{"formula": "V₄CuAlC₂", "sg": "P-6m2, #187", "xc": "r2SCAN", "optical absorption per unit volume of a small spherical particle in water between 400 and 700 nm [μm²/μm³]": 14, "optical absorption per unit volume of a small spherical particle in water between 700 and 1350 nm [μm²/μm³]": 5.0}
{"formula": "Cr₂Ni₅Rh", "sg": "Immm, #71", "xc": "r2SCAN", "optical absorption per unit volume of a small spherical particle in water between 400 and 700 nm [μm²/μm³]": 14, "optical absorption per unit volume of a small spherical particle in water between 700 and 1350 nm [μm²/μm³]": 3.7}
{"formula": "Ba2Sn2Sb2As", "sg": "C2/m", "xc": "r2SCAN+rVV10", "optical absorption per unit volume of a small spherical particle in water between 400 and 700 nm [μm²/μm³]": 11, "optical absorption per unit volume of a small spherical particle in water between 700 and 1350 nm [μm²/μm³]": 4.7}
{"formula": "Y₃Cu₂Au", "sg": "P4/mmm, #123", "xc": "r2SCAN", "optical absorption per unit volume of a small spherical particle in water between 400 and 700 nm [μm²/μm³]": 30, "optical absorption per unit volume of a small spherical particle in water between 700 and 1350 nm [μm²/μm³]": 6.1}
{"formula": "Hf₆NbRh₅", "sg": "Immm, #71", "xc": "r2SCAN", "optical absorption per unit volume of a small spherical particle in water between 400 and 700 nm [μm²/μm³]": 16, "optical absorption per unit volume of a small spherical particle in water between 700 and 1350 nm [μm²/μm³]": 4.6}
{"formula": "ZrIr₄Zn₂Sn", "sg": "P4/mmm, #123", "xc": "r2SCAN", "optical absorption per unit volume of a small spherical particle in water between 400 and 700 nm [μm²/μm³]": 12, "optical absorption per unit volume of a small spherical particle in water between 700 and 1350 nm [μm²/μm³]": 4.8}
{"formula": "YZr2Ga9", "sg": "P4/mmm", "xc": "r2SCAN", "optical absorption per unit volume of a small spherical particle in water between 400 and 700 nm [μm²/μm³]": 12, "optical absorption per unit volume of a small spherical particle in water between 700 and 1350 nm [μm²/μm³]": 4.4}
{"formula": "CaTaIr", "sg": "P4/nmm", "xc": "r2SCAN", "optical absorption per unit volume of a small spherical particle in water between 400 and 700 nm [μm²/μm³]": 16, "optical absorption per unit volume of a small spherical particle in water between 700 and 1350 nm [μm²/μm³]": 9.6}
{"formula": "Ca₅Ag₂Sn", "sg": "I4/mcm, #140", "xc": "r2SCAN", "optical absorption per unit volume of a small spherical particle in water between 400 and 700 nm [μm²/μm³]": 35, "optical absorption per unit volume of a small spherical particle in water between 700 and 1350 nm [μm²/μm³]": 8.0}
{"formula": "Y3RhIr2InSn2", "sg": "Amm2", "xc": "r2SCAN", "optical absorption per unit volume of a small spherical particle in water between 400 and 700 nm [μm²/μm³]": 14, "optical absorption per unit volume of a small spherical particle in water between 700 and 1350 nm [μm²/μm³]": 6.8}
{"formula": "Ti₂Fe₃Al", "sg": "P4/mmm, #123", "xc": "r2SCAN", "optical absorption per unit volume of a small spherical particle in water between 400 and 700 nm [μm²/μm³]": 7.4, "optical absorption per unit volume of a small spherical particle in water between 700 and 1350 nm [μm²/μm³]": 2.7}
{"formula": "V₄RuIr₅", "sg": "P4/mmm, #123", "xc": "r2SCAN", "optical absorption per unit volume of a small spherical particle in water between 400 and 700 nm [μm²/μm³]": 7.9, "optical absorption per unit volume of a small spherical particle in water between 700 and 1350 nm [μm²/μm³]": 3.5}
{"formula": "WMo₅Rh₆", "sg": "Cmmm, #65", "xc": "r2SCAN", "optical absorption per unit volume of a small spherical particle in water between 400 and 700 nm [μm²/μm³]": 7.2, "optical absorption per unit volume of a small spherical particle in water between 700 and 1350 nm [μm²/μm³]": 2.9}
{"formula": "CaRh₂Al₉", "sg": "P6/mmm, #191", "xc": "r2SCAN", "optical absorption per unit volume of a small spherical particle in water between 400 and 700 nm [μm²/μm³]": 8.6, "optical absorption per unit volume of a small spherical particle in water between 700 and 1350 nm [μm²/μm³]": 3.6}
{"formula": "Ca2Pd4Ga3Ge", "sg": "P-4m2", "xc": "r2SCAN", "optical absorption per unit volume of a small spherical particle in water between 400 and 700 nm [μm²/μm³]": 32, "optical absorption per unit volume of a small spherical particle in water between 700 and 1350 nm [μm²/μm³]": 3.5}
{"formula": "SrLa₂Mg", "sg": "Immm, #71", "xc": "r2SCAN", "optical absorption per unit volume of a small spherical particle in water between 400 and 700 nm [μm²/μm³]": 25, "optical absorption per unit volume of a small spherical particle in water between 700 and 1350 nm [μm²/μm³]": 5.2}